Calculated properties

Crystal; Space group; Method; Formation energy [eV/atom]
NiPtSe4; P2/m; r2SCAN+rVV10; -0.4
monoclinic Be5Si2N6; C2/c; DFT-r2SCAN; -1.3